{"compound": "bcc Nb(110) on a 4H SiC(10-10) substrate", "method": "r2SCAN+rVV10", "shortest distance across [Å]": 2.10, "interface dipole [eV]": -0.200}
{"compound": "ZnGa5", "space_group": "Cmmm", "method": "DFT (LDA)", "density of states within about 0.2 eV of the Fermi level [states/eV per atom]": 0.351}
{"compound": "tetragonal MgSn3O4", "space_group": "I4mm", "method": "SevenNet-0 (machine-learned potential)", "remark": "doubtful: it includes the strain energy of another functional's geometry", "formation energy [eV/atom]": -1.52}
{"compound": "rhombohedral TiGeO3", "space_group": "R-3", "method": "r2SCAN+U+rVV10", "shear modulus [GPa]": 29.1, "Young's modulus [GPa]": 72.9, "Poisson ratio": 0.25, "density [g/cm³]": 4.05, "hydrostatic bulk modulus [GPa]": 27.3, "universal anisotropy index": 11}
{"compound": "monoclinic Ru(SO4)2", "space_group": "C2/m", "method": "r2SCAN+rVV10", "net magnetic moment [μB/atom]": 0.00}
{"compound": "CaLa2ScSe4", "space_group": "P2/m", "method": "r2SCAN+rVV10", "states at the Fermi level per eV per atom of its element (Ca 3d)": 0.22, "states at the Fermi level per eV per atom of its element (La 5d)": 0.94, "states at the Fermi level per eV per atom of its element (La 4f)": 0.18, "states at the Fermi level per eV per atom of its element (Sc 3d)": 1.05, "states at the Fermi level per eV per atom of its element (Se 4p)": 0.067}
{"compound": "trigonal Ta3TiV2C6", "space_group": "P3m1", "method": "DFT (r2SCAN)", "volume [Å³/atom]": 10.3}
{"compound": "P-3m1 TiSe2(0001) on Pnma LaYO3(110)", "method": "r2SCAN+rVV10", "remark": "this method failed a lab check: work of separation", "work of separation [J/m²]": 0.362}
{"compound": "triclinic KC3O5N4H", "space_group": "P-1", "system": "free carriers (electrons)", "method": "HSE06 with spin–orbit coupling", "remark": "The electrons are so heavy that they may hop rather than move in bands, which the calculation assumes", "highest power factor over relaxation time (300 K) [×10¹⁰ W/(m K² s)]": 4.8, "highest power factor over relaxation time (600 K) [×10¹⁰ W/(m K² s)]": 3.5, "highest power factor over relaxation time (900 K) [×10¹⁰ W/(m K² s)]": 2.6}
{"compound": "CsCl-type RhIn", "space_group": "Pm-3m", "system": "-3% biaxial strain in the (001) plane, other dimensions held", "method": "hybrid DFT (HSE06)", "lowest optical phonon at the zone centre (negative if imaginary) [cm⁻¹]": 200.8}
{"compound": "rhombohedral Pd3Zn4", "space_group": "R-3", "method": "DFT (r2SCAN)", "shear modulus [GPa]": 27, "Young's modulus [GPa]": 78}
{"compound": "monoclinic Ti2VO5", "space_group": "C2/c", "system": "(100) facet, top layer half a layer of VO, then O", "method": "r2SCAN+U", "tensile surface stress averaged over directions [N/m]": 1.3}
{"compound": "triclinic Sr4Hf3SnO12", "space_group": "P-1", "system": "V_Hf defect, site 1b at 0 0 0.5", "method": "r2SCAN with HSE06 band edges", "emission width at 300 K (electron capture at charge -3) [eV]": 0.65}
{"compound": "In0.125Al0.1875Ga0.6875P/GaAs0.3125P0.6875 heterojunction (substrate: GaAs0.3125P0.6875(001))", "method": "HSE06 with spin–orbit coupling", "electron barrier from the first layer into the second [eV]": 0.148, "hole barrier from the first layer into the second [eV]": -0.286, "computed first layer's gap [eV]": 2.194, "computed second layer's gap [eV]": 2.056}
{"compound": "orthorhombic Mg5Ga", "space_group": "Cmmm", "method": "DFT (r2SCAN)", "formation energy [eV/atom]": -0.04}
{"compound": "TiAlO3", "space_group": "R-3", "system": "-0.5% biaxial strain in the (0001) plane", "method": "MACE-MPA-0 (machine-learned potential)", "lowest optical phonon at the zone centre (negative if imaginary) [cm⁻¹]": 184.8}
{"compound": "Mg2TeSe", "space_group": "R3m", "method": "r2SCAN and r2SCAN+rVV10", "largest Pockels coefficient [pm/V]": 0.81, "largest n3r [pm/V]": 8.15, "largest n3r over the permittivity along the field [pm/V]": 1.15}
{"compound": "27H-SiC", "system": "+1% biaxial strain in the (0001) plane", "method": "DFT (r2SCAN)", "energy relative to the unstrained cell [meV/atom]": 3.930, "mean in-plane stress, positive in tension [GPa]": 5.981}
{"compound": "hexagonal CuZnAs", "space_group": "P6_3mc", "method": "DFT (PBEsol)", "density of states within about 0.2 eV of the Fermi level [states/eV per atom]": 0.099, "shear modulus (Hill average) [GPa]": 28.47, "Young's modulus (Hill average) [GPa]": 76.51, "elastic constant C11 [GPa]": 163.6, "elastic constant C12 [GPa]": 89.11, "elastic constant C13 [GPa]": 43.20}
{"compound": "monoclinic Sr2AuP2", "space_group": "C2/m", "method": "r2SCAN+rVV10", "computed band gap with spin-orbit coupling [eV]": 0.00}
{"compound": "SrRh2O6", "space_group": "P-31m", "method": "hybrid DFT (HSE06)", "sizes of the largest moments within atomic spheres (Rh) [μB]": 0.83, "sizes of the largest moments within atomic spheres (O) [μB]": 0.35}
{"compound": "rhombohedral Na2Li5Sn4", "space_group": "R-3m", "method": "DFT (r2SCAN)", "colour CIELAB (L*)": 67, "colour CIELAB (a*)": 2, "colour CIELAB (b*)": -7, "colour CIELAB (C*)": 7}
{"compound": "tetragonal Sr4Hf3O10", "space_group": "I4/mmm", "system": "-0.5% biaxial strain in the (110) plane", "method": "DFT (PBEsol)", "hole mass (harmonic mean over directions) [m_e]": 1.329, "energy relative to the unstrained cell [meV/atom]": 0.738, "mean in-plane stress, positive in tension [GPa]": -1.459}
{"compound": "hexagonal MgTi5Ga3", "space_group": "P6_3/mcm", "method": "DFT (r2SCAN)", "quadrupole coupling size (Ga) [MHz]": 13.1, "highest NQR line (Ga) [MHz]": 6.55}